compound	space group	functional	remark	result
V2TiScP2	I4mm, no. 107	r²SCAN	-	volume of the conventional unit cell 173.2 Å³; number of atoms in the cell 12
Al3PAsSb	Cm	PET-OMAD-S (machine-learned potential)	-	volume of the conventional unit cell 286.1 Å³; number of formula units Z 2; volume per atom 23.84 Å³
Ti4Ba3SrO12	Amm2, no. 38	r²SCAN	-	volume of the conventional unit cell 508.0 Å³; number of formula units Z 2
HTaO3	R-3, no. 148	MACE-MPA-0 (machine-learned potential)	-	volume of the conventional unit cell (hexagonal axes) 349.8 Å³; number of formula units Z 6
Zr2SiGe	Pmn21, no. 31	HSE	-	volume of the conventional unit cell 144.3 Å³; number of formula units Z 2
AlAu3Pd3Ni	C222, no. 21	GGA-PBEsol	-	volume of the conventional unit cell 473.8 Å³; number of formula units Z 4
MoTi5	Cmmm, no. 65	r2SCAN+rVV10	-	volume of the conventional unit cell 201.1 Å³; number of atoms in the cell 12
Ti11Ba4O26	P1, no. 1	r2SCAN+rVV10	-	volume of the conventional unit cell 528.1 Å³; number of atoms in the cell 41
GaYOSe2	P4/nmm, no. 129	AM05	-	volume of the conventional unit cell (Z = 2) 190.7 Å³
AlZr3C	P4/mbm, no. 127	r²SCAN	-	volume of the conventional unit cell (Z = 2) 183.7 Å³; volume per atom 18.37 Å³
NdRbO2	R-3m, no. 166	r²SCAN	-	volume of the conventional unit cell (hexagonal axes) 223.5 Å³; number of atoms in the cell 12
MoCoGe	Pnma	PET-MAD-S 1.6 (machine-learned potential)	-	volume of the conventional unit cell 157.7 Å³; number of atoms in the cell 12
K2ZnN12	P-4, no. 81	r²SCAN	-	volume of the conventional unit cell (Z = 1) 327.3 Å³; volume per atom 21.82 Å³
Ir2NiTa	I-4m2, no. 119	HSE	-	volume of the conventional unit cell 112.0 Å³; number of formula units Z 2; volume per atom 14.00 Å³
PbCd2S2Se	P1, no. 1	GGA-PBEsol	-	volume of the conventional unit cell 276.6 Å³; number of atoms in the cell 12
Al4Ir2Rh	R-3m, no. 166	r²SCAN	-	volume of the conventional unit cell (hexagonal axes, Z = 3) 309.8 Å³
alpha-Sb5O7I	-	rev-vdW-DF2	-	volume of the conventional unit cell (52 atoms) 998.4 Å³
Ta2Zr	Fd-3m, no. 227	SCAN	-	volume of the conventional unit cell (Z = 8) 473.3 Å³
MgMo2O7 (magnesium dimolybdate)	P21/c, no. 14	HSE	-	volume of the conventional unit cell 650.0 Å³; number of formula units Z 4
SnSiO4	C2221	GGA-PBEsol	-	volume of the conventional unit cell 387.5 Å³; number of formula units Z 4; volume per atom 16.15 Å³
Cs2InSb	Amm2	optB88-vdW	-	volume of the conventional unit cell 383.4 Å³; number of formula units Z 2; volume per atom 47.93 Å³
Bi2CuRb2Cs3	R-3m, no. 166	GGA-PBEsol	-	volume of the conventional unit cell (hexagonal axes) 1018 Å³; number of atoms in the cell 24
AlCo2La2C	Immm, no. 71	r²SCAN	-	volume of the conventional unit cell 230.2 Å³; number of atoms in the cell 12
K2TlSc3F12	R-3m	r²SCAN	-	volume of the conventional unit cell (hexagonal axes, 54 atoms) 966.1 Å³
SnZnV6	Pm-3, no. 200	r²SCAN	-	volume of the conventional unit cell 119.4 Å³; number of formula units Z 1
ZrSnMoO6	Cm	PET-OMat-S (machine-learned potential)	doubtful: it relaxed to a cell whose proportions differ from the given one's by over 8%	volume of the conventional unit cell (18 atoms) 217.9 Å³
ZrAl2	Fd-3m	GGA-PBEsol	-	volume of the conventional unit cell (24 atoms) 416.5 Å³; volume per atom 17.35 Å³
chalcopyrite ZnSiAs2	I-42d	revPBE	-	volume of the conventional unit cell (Z = 4) 362.2 Å³
Au4TiS4	I-42m	GGA-PBEsol	-	volume of the conventional unit cell 378.2 Å³; number of formula units Z 2
SnZnCs2Se4	I-42m, no. 121	r²SCAN	-	volume of the conventional unit cell (Z = 2) 523.4 Å³
CdBi2O2Se2	P42/nmc, no. 137	r²SCAN	-	volume of the conventional unit cell (14 atoms) 292.6 Å³
Pb2Y	Cmcm, no. 63	r²SCAN	-	volume of the conventional unit cell (12 atoms) 342.2 Å³